NbCd₃ (#221); r²SCAN; energy above hull (E_hull): 105 meV/atom; cohesive energy Ec: 2.31 eV/atom; DOS at EF: 0.40 per eV per atom; Sommerfeld constant without mass enhancement: 3.80 mJ/(mol K²); mass density: 9.16 g/cm3
BaIrIn₂ (#63); r²SCAN; vibrational contribution to the entropy at 50 K: 33.2 J/(mol K); vibrational contribution to the entropy at 100 K: 82.8 J/(mol K); vibrational contribution to the entropy at 200 K: 145.6 J/(mol K); vibrational contribution to the entropy at 298 K: 184.4 J/(mol K); vibrational contribution to the entropy at 600 K: 253.2 J/(mol K); vibrational contribution to the entropy at 1000 K: 304.0 J/(mol K)